r2SCAN meta-GGA run on rhombohedral Y₈NSe₄S₃ [R3̄m, rhombohedral] finished: formation energy relative to the convex hull = 28 meV per atom, cohesive energy E_c = 5.63 eV per atom, DOS at E_F = 0.37 per eV per atom, unrenormalized Sommerfeld coefficient γ_0 = 13.9 mJ/(mol K²), density = 5.43 g cm⁻³
r2SCAN meta-GGA run on rhombohedral ZrMo₂Fe₉ [R3̄m, rhombohedral] finished: formation energy relative to the convex hull = 127 meV per atom, cohesive energy E_c = 4.84 eV per atom, DOS at E_F = 0.55 per eV per atom, unrenormalized Sommerfeld coefficient γ_0 = 15.4 mJ/(mol K²), density = 8.18 g cm⁻³
r2SCAN+U run on cubic Ba₂FeCmO₆ [Fm3̄m, cubic] finished: formation energy relative to the convex hull = 0.0 meV per atom, DOS at E_F = 0.18 per eV per atom, unrenormalized Sommerfeld coefficient γ_0 = 0.52 ×10⁻⁴ k_B/K per atom, density = 7.77 g cm⁻³, M_tot = 10 μB per formula unit, E_form (SOC) = -2.710 eV per atom
r2SCAN meta-GGA run on tetragonal CaFeRhP₂ [I4̄m2, tetragonal] finished: formation energy relative to the convex hull = 38 meV per atom, cohesive energy E_c = 4.68 eV per atom, DOS at E_F = 0.52 per eV per atom, unrenormalized Sommerfeld coefficient γ_0 = 6.15 mJ/(mol K²), density = 5.58 g cm⁻³
r2SCAN meta-GGA run on Hf2Pd5Pt5 [C2/m] finished: formation energy relative to the convex hull = 19 meV per atom, cohesive energy E_c = 5.87 eV per atom, DOS at E_F = 0.61 per eV per atom, unrenormalized Sommerfeld coefficient γ_0 = 17.3 mJ/(mol K²), density = 16.42 g cm⁻³, E_form (SOC) = -0.719 eV per atom
r2SCAN meta-GGA run on tetragonal La₂PdZn₄Ga₃ [P4̄m2, tetragonal] finished: formation energy relative to the convex hull = 34 meV per atom, cohesive energy E_c = 3.23 eV per atom, DOS at E_F = 0.39 per eV per atom, unrenormalized Sommerfeld coefficient γ_0 = 9.2 mJ/(mol K²), density = 7.29 g cm⁻³
r2SCAN meta-GGA run on tetragonal YNi₂Si₃ [I4/mmm, tetragonal] finished: formation energy relative to the convex hull = 42 meV per atom, cohesive energy E_c = 5.28 eV per atom, DOS at E_F = 0.47 per eV per atom, unrenormalized Sommerfeld coefficient γ_0 = 6.66 mJ/(mol K²), density = 5.36 g cm⁻³
r2SCAN meta-GGA run on orthorhombic YScCu₁₀ [Pmmm, orthorhombic] finished: formation energy relative to the convex hull = 16 meV per atom, cohesive energy E_c = 4.09 eV per atom, DOS at E_F = 0.49 per eV per atom, unrenormalized Sommerfeld coefficient γ_0 = 13.9 mJ/(mol K²), density = 7.55 g cm⁻³
r2SCAN meta-GGA run on hexagonal Mg₂Co₁₂As₇ [P6̄, hexagonal] finished: formation energy relative to the convex hull = 82 meV per atom, cohesive energy E_c = 3.98 eV per atom, DOS at E_F = 0.24 per eV per atom, unrenormalized Sommerfeld coefficient γ_0 = 11.8 mJ/(mol K²), density = 7.91 g cm⁻³
r2SCAN meta-GGA run on orthorhombic LaNiAl₄ [Cmcm, orthorhombic] finished: formation energy relative to the convex hull = 33 meV per atom, cohesive energy E_c = 4.38 eV per atom, DOS at E_F = 0.33 per eV per atom, unrenormalized Sommerfeld coefficient γ_0 = 4.68 mJ/(mol K²), density = 4.61 g cm⁻³
r2SCAN meta-GGA run on orthorhombic Y₃In₁₁ [Immm, orthorhombic] finished: formation energy relative to the convex hull = 157 meV per atom, cohesive energy E_c = 3.06 eV per atom, DOS at E_F = 0.45 per eV per atom, unrenormalized Sommerfeld coefficient γ_0 = 14.8 mJ/(mol K²), density = 7.01 g cm⁻³
r2SCAN meta-GGA run on Ti11Fe4Zn9 [Cmmm] finished: formation energy relative to the convex hull = 48 meV per atom, cohesive energy E_c = 3.69 eV per atom, DOS at E_F = 0.59 per eV per atom, unrenormalized Sommerfeld coefficient γ_0 = 33.6 mJ/(mol K²), density = 6.28 g cm⁻³
r2SCAN meta-GGA run on tetragonal MnRhCuZn [I4̄m2, tetragonal] finished: formation energy relative to the convex hull = 12 meV per atom, cohesive energy E_c = 3.84 eV per atom, DOS at E_F = 0.18 per eV per atom, unrenormalized Sommerfeld coefficient γ_0 = 1.72 mJ/(mol K²), density = 9.05 g cm⁻³
r2SCAN meta-GGA run on orthorhombic CaGa₂Al [Cmcm, orthorhombic] finished: formation energy relative to the convex hull = 102 meV per atom, cohesive energy E_c = 3.22 eV per atom, DOS at E_F = 0.34 per eV per atom, unrenormalized Sommerfeld coefficient γ_0 = 3.20 mJ/(mol K²), density = 4.26 g cm⁻³
r2SCAN meta-GGA run on tetragonal CrFe₅Al₂ [I4/mmm, tetragonal] finished: formation energy relative to the convex hull = 179 meV per atom, cohesive energy E_c = 4.25 eV per atom, DOS at E_F = 0.60 per eV per atom, unrenormalized Sommerfeld coefficient γ_0 = 11.20 mJ/(mol K²), density = 6.39 g cm⁻³
r2SCAN meta-GGA run on monoclinic Mg₄Pt₂In₅ [P2/m, monoclinic] finished: formation energy relative to the convex hull = 63 meV per atom, cohesive energy E_c = 3.16 eV per atom, DOS at E_F = 0.33 per eV per atom, unrenormalized Sommerfeld coefficient γ_0 = 8.7 mJ/(mol K²), density = 7.63 g cm⁻³, E_form (SOC) = -0.399 eV per atom
r2SCAN meta-GGA run on orthorhombic Ag₅Au₆Sn [Immm, orthorhombic] finished: formation energy relative to the convex hull = 32 meV per atom, cohesive energy E_c = 3.23 eV per atom, DOS at E_F = 0.28 per eV per atom, unrenormalized Sommerfeld coefficient γ_0 = 7.9 mJ/(mol K²), density = 14.26 g cm⁻³, E_form (SOC) = -0.051 eV per atom
r2SCAN meta-GGA run on tetragonal SrMg₆Si₂ [P4/mmm, tetragonal] finished: formation energy relative to the convex hull = 35 meV per atom, cohesive energy E_c = 2.57 eV per atom, DOS at E_F = 0.31 per eV per atom, unrenormalized Sommerfeld coefficient γ_0 = 6.57 mJ/(mol K²), density = 2.36 g cm⁻³
r2SCAN meta-GGA run on tetragonal YbCu₄Al₈ [I4/mmm, tetragonal] finished: formation energy relative to the convex hull = 0.0 meV per atom, cohesive energy E_c = 3.90 eV per atom, DOS at E_F = 0.24 per eV per atom, unrenormalized Sommerfeld coefficient γ_0 = 7.3 mJ/(mol K²), density = 5.52 g cm⁻³, E_form (SOC) = -0.336 eV per atom
r2SCAN meta-GGA run on orthorhombic Ni₂SiP [Pmmn, orthorhombic] finished: formation energy relative to the convex hull = 59 meV per atom, cohesive energy E_c = 4.76 eV per atom, DOS at E_F = 0.56 per eV per atom, unrenormalized Sommerfeld coefficient γ_0 = 5.32 mJ/(mol K²), density = 5.92 g cm⁻³
r2SCAN meta-GGA run on orthorhombic ScCoNi [Imma, orthorhombic] finished: formation energy relative to the convex hull = 35 meV per atom, cohesive energy E_c = 4.82 eV per atom, DOS at E_F = 0.72 per eV per atom, unrenormalized Sommerfeld coefficient γ_0 = 5.13 mJ/(mol K²), density = 6.66 g cm⁻³
r2SCAN meta-GGA run on tetragonal LaMn₄Si₂ [P4₂/mnm, tetragonal] finished: formation energy relative to the convex hull = 8 meV per atom, cohesive energy E_c = 4.18 eV per atom, DOS at E_F = 0.42 per eV per atom, unrenormalized Sommerfeld coefficient γ_0 = 7.00 mJ/(mol K²), density = 5.66 g cm⁻³
r2SCAN meta-GGA run on rhombohedral Ca₂Mg₂Zn₁₅ [R3̄m, rhombohedral] finished: formation energy relative to the convex hull = 29 meV per atom, cohesive energy E_c = 1.76 eV per atom, DOS at E_F = 0.33 per eV per atom, unrenormalized Sommerfeld coefficient γ_0 = 14.8 mJ/(mol K²), density = 5.90 g cm⁻³
r2SCAN+rVV10 run on monoclinic Ca₅Sb₂ [C2/c, monoclinic] finished: formation energy relative to the convex hull = 85 meV per atom, cohesive energy E_c = 3.21 eV per atom, DOS at E_F = 0.43 per eV per atom, unrenormalized Sommerfeld coefficient γ_0 = 7.07 mJ/(mol K²), density = 3.13 g cm⁻³, E_form (SOC) = -0.828 eV per atom
r2SCAN meta-GGA run on rhombohedral Al₂Ti₅N₃ [R3̄m, rhombohedral] finished: formation energy relative to the convex hull = 9 meV per atom, cohesive energy E_c = 5.92 eV per atom, DOS at E_F = 0.53 per eV per atom, unrenormalized Sommerfeld coefficient γ_0 = 12.4 mJ/(mol K²), density = 4.51 g cm⁻³
r2SCAN+U run on triclinic MgW₄O₁₂ [P1, triclinic] finished: formation energy relative to the convex hull = 97 meV per atom, DOS at E_F = 0.09 per eV per atom, unrenormalized Sommerfeld coefficient γ_0 = 3.7 mJ/(mol K²), density = 7.48 g cm⁻³
r2SCAN meta-GGA run on rhombohedral Ca₂Ir₃Ge [R3̄m, rhombohedral] finished: formation energy relative to the convex hull = 53 meV per atom, cohesive energy E_c = 5.50 eV per atom, DOS at E_F = 0.59 per eV per atom, unrenormalized Sommerfeld coefficient γ_0 = 8.34 mJ/(mol K²), density = 11.4 g cm⁻³, E_form (SOC) = -0.589 eV per atom
r2SCAN meta-GGA run on tetragonal Ti₃NiRh₂ [P4/mmm, tetragonal] finished: formation energy relative to the convex hull = 50 meV per atom, cohesive energy E_c = 5.57 eV per atom, DOS at E_F = 1.16 per eV per atom, unrenormalized Sommerfeld coefficient γ_0 = 16.32 mJ/(mol K²), density = 7.92 g cm⁻³
r2SCAN meta-GGA run on monoclinic CaEu₂SbO₆ [P2₁/c, monoclinic] finished: formation energy relative to the convex hull = 0.0 meV per atom, cohesive energy E_c = 5.43 eV per atom, DOS at E_F = 1.04 per eV per atom, unrenormalized Sommerfeld coefficient γ_0 = 24.6 mJ/(mol K²), density = 6.82 g cm⁻³, E_form (SOC) = -2.828 eV per atom
r2SCAN meta-GGA run on rhombohedral AgZn₅Ga₄ [R3̄m, rhombohedral] finished: formation energy relative to the convex hull = 81 meV per atom, cohesive energy E_c = 2.10 eV per atom, DOS at E_F = 0.25 per eV per atom, unrenormalized Sommerfeld coefficient γ_0 = 6.0 mJ/(mol K²), density = 7.41 g cm⁻³
r2SCAN meta-GGA run on Ba2Rh4Sb3As [P-4m2] finished: formation energy relative to the convex hull = 72 meV per atom, cohesive energy E_c = 4.41 eV per atom, DOS at E_F = 0.53 per eV per atom, unrenormalized Sommerfeld coefficient γ_0 = 12.4 mJ/(mol K²), density = 8.31 g cm⁻³, E_form (SOC) = -0.775 eV per atom
r2SCAN+rVV10 run on rhombohedral MnTi₄Te₈ [R3̄m, rhombohedral] finished: formation energy relative to the convex hull = 44 meV per atom, cohesive energy E_c = 4.09 eV per atom, DOS at E_F = 0.52 per eV per atom, unrenormalized Sommerfeld coefficient γ_0 = 15.9 mJ/(mol K²), density = 5.99 g cm⁻³, E_form (SOC) = -0.761 eV per atom